Computed values

With MS-B86bl, we obtain for RbCO (space group Fmmm) a volume of the unit cell (24 atoms) of 488.3 Å³ and a volume per atom of 20.35 Å³.
With GGA-PBE, we obtain for Co3Sn2S2 (space group R-3m) a volume of the unit cell (hexagonal axes, Z = 3) of 339.2 Å³.